Simulation summary

1. CaPt₃B in #187: r²SCAN bare plasma frequency ωpl 3.98 eV, RMS Fermi velocity 8.20 ×10⁵ m/s, product of electrical resistivity ρ and carrier mean free path λ 26.5 ×10⁻¹⁶ Ω m², smallest principal plasma frequency 3.93 eV, largest principal plasma frequency 4.00 eV, best-axis ρλ 25.8 ×10⁻¹⁶ Ω m²
2. β-strontium hafnium sulfide, Li_Sr, at the allowed chemical potentials that minimize its formation energy: r²SCAN with HSE06 band edges (remark: further charges may be stable) E_f(q = +3, EF = E_VBM) -0.32 eV, E_f(q = +1, EF = E_VBM) 1.16 eV, E_f(q = -1, EF = E_VBM) 2.15 eV
3. ordered ZnSn₀.₅Si₀.₅N₂ in #82: r²SCAN minimum optical phonon frequency ω_min at the Γ point (imaginary modes negative) 162.1 cm⁻¹, one-third of the trace of the high-frequency dielectric tensor 5.695, long-wavelength refractive index n∞ averaged over polarisation directions 2.386
4. O′3-type Na₃Co₂SbO₆: Boltzmann equation in r²SCAN+U (remark: without scattering by spins) lattice thermal conductivity anisotropy κ_max/κ_min at room temperature (r2SCAN+U, BTE) 1.61, minimum over directions of the lattice thermal conductivity κl at room temperature from Boltzmann transport using r2SCAN with a Hubbard U correction 5.42 W m⁻¹ K⁻¹, average κ_lat (r2SCAN+U, 300 K) 7.30 W m⁻¹ K⁻¹
5. SrNiF₆(101̄0) with a Ba₃As₁₄(001) overlayer: r²SCAN+rVV10 with HSE06 band edges valence band discontinuity ΔEv (positive if higher in Ba₃As₁₄) 3.03 eV, conduction band discontinuity ΔEc (positive if higher in Ba₃As₁₄) 0.950 eV
6. Ti₅In₃ in #193: SevenNet-0 (machine-learned potential) single-crystal elastic constant C44 21.18 GPa, Voigt-Reuss-Hill Poisson ratio ν_VRH 0.398, longitudinal sound speed in the polycrystalline material 4.518 km/s, speed of sound (shear waves, polycrystal) 1.857 km/s, θD^el 233.2 K
7. FeNi₈ in #139: r²SCAN shortest Fe–Ni bond length 2.46 Å, NN Ni–Ni separation 2.46 Å
8. KBeTiTe₃ in #11: r²SCAN+rVV10 mean Bader charge on potassium atoms 0.80 e, mean Bader charge on beryllium atoms 1.55 e, mean Bader charge on titanium atoms 1.44 e, mean Bader charge on tellurium atoms -1.26 e
9. Sc2Pd3Al in P-3m1: r²SCAN EFG Vzz (Al) -0.29 ×10²¹ V/m², (Vxx − Vyy)/Vzz at the Al site 0.00, Al NQCC (absolute value) 1.04 MHz, Al NQR frequency ν_NQR (highest line) 0.313 MHz
10. TaRu₂ in #62: PBEsol+DMFT at 600 K with a fixed double counting, paramagnetic gap in the paramagnetic DMFT spectral function 0.0 eV, DMFT mass enhancement 1.12, γ_DMFT per f.u. 5.2 mJ/(mol K²), instantaneous local moment (DFT+DMFT) 1.515 μB, long-time local moment from DMFT 0.09 μB
11. Cu₂Te₃ in #12: HSE06 calculated band gap with SOC 0.00 eV
12. BaInGaF6 in P3m1, self-trapped hole: r²SCAN trapping energy E_trap 1.40 eV, level energy relative to the VBM (E − E_VBM) 3.03 eV, lattice distortion energy 1.63 eV, migration barrier 0.51 eV
13. parascandolaite (potassium trifluoromagnesate), Mg_K: r²SCAN with HSE06 band edges number of unpaired electrons in the +1 charge state 0.00, number of unpaired electrons in the 0 charge state 1, number of unpaired electrons in the -1 charge state 0.00
14. CsHoZnTe₃ in #63: r²SCAN+rVV10 mean Bader charge on cesium atoms 0.78 e, mean Bader charge on holmium atoms 1.79 e, mean Bader charge on zinc atoms 0.53 e, mean Bader charge on tellurium atoms -1.04 e
15. corundum (aluminum(III) oxide), Cuᵢ: r²SCAN with HSE06 band edges emission bandwidth at room temperature for electron capture by a center of charge +2 0.86 eV
16. gallium orthovanadate (GaVO₄) in #63, at 300 kelvin: r²SCAN lattice heat conductivity 13 W m⁻¹ K⁻¹, lattice contribution to thermal conductivity in the isotopically pure limit 13 W m⁻¹ K⁻¹, lattice thermal conductivity of a polycrystal with 100 nm grains 7.6 W m⁻¹ K⁻¹, thermal diffusivity of the lattice 4.9 mm²/s, heat capacity at constant volume (Cv) 2.60 MJ/(m³ K), anharmonic phonon linewidth as a percentage of phonon frequency (weighted by heat capacity) 1.6
17. Ba₂MgC₆O₆N₆ in #148: r²SCAN electronic contribution to the dielectric constant 3.31, ionic dielectric constant ε_ion 4.79, refractive index 1.82, birefringence Δn 0.306, R (below Eg) 0.084, electronic contribution to the polarizability 24.8 Å³ per formula unit
18. AsP3O9 in Cc: r²SCAN average Bader volume of As 12.3 Å³, average Bader volume of P 2.9 Å³, average Bader volume of O 16.1 Å³
19. Rb₆OTe₂ in #225, lattice parameters set to Cs₆OTe₂ values: r²SCAN+D3(BJ)-ATM (remark: without LO-TO splitting) ω_max(Γ) 280 cm⁻¹
20. Ca₃NiCu₂Al₆ in #166: r²SCAN calculated bandgap 0.00 eV
21. SmAg₂Si₂(001) slab in #139, terminated by half a plane of Ag, with Si beneath: r²SCAN vertical relaxation of surface silver (negative towards the centre of the slab) -0.43 Å
22. Hf₃Si(111) slab in #221, 12.2 Å thick layer: r²SCAN average DOS within approximately ±0.2 eV of the Fermi level 0.940 states/eV per atom
23. C₁₂H₆F₂N₂O₂ in #2: r²SCAN+rVV10 E_hull 323 meV/atom, cohesive energy 5.43 eV/atom, theoretical density 1.71 g/cm^3
24. barium monofluoride (BaF) in #166: r²SCAN reflectivity (450 nm) 45 %, reflectivity (550 nm) 63 %, reflectivity (633 nm) 55 %, reflectivity (650 nm) 52 %